First-principles data

PET-OMAD-S (machine-learned potential) predicts that beta-brass (CuZn) (Pm-3m) has a shear modulus (Hill average) of 31.10 GPa, a Young's modulus (Hill average) of 86.01 GPa, an elastic constant C11 of 125.8 GPa, an elastic constant C12 of 120.9 GPa, an elastic constant C44 of 92.29 GPa and a Poisson's ratio (Hill average) of 0.383. Measurements on it find a shear modulus of 36.9 GPa (298 K, Hill average of single-crystal elastic constants, ultrasonic), a C11 of 129.1 GPa (single crystal), a C12 of 109.7 GPa (single crystal), a C44 of 82.4 GPa (single crystal) and a Poisson's ratio of 0.356 (298 K, adiabatic, Hill average of single-crystal elastic constants, ultrasonic). Measurements on CuZn (bcc) find a Young's modulus of 98.067 GPa (polycrystal).